## crystalline ZrC on amorphous ZrO2 with 2 O/nm² between them
DFT-r2SCAN results
remark: a learned potential made the glass
Φ$_m$ of the separated electrode: 4.501 eV
rigid work of separation: 4.092 J m-2

## Cs$_5$PdAs$_2$ (P6$_3$/mmc)
DFT-HSE06 results
maximum absolute site-projected moment within Pd spheres: 0.26 μ_B
maximum absolute site-projected moment within As spheres: 0.14 μ_B

## half-Heusler lithium zinc arsenide
DFT-r2SCAN results
highest longitudinal-optic (LO) polar mode frequency: 361 cm-1

## Rb$_3$Cu$_2$FeCl$_9$ (P-3m1)
r²SCAN+U results
theoretical width of the forbidden gap in the insulating spin sub-band: 0.62 eV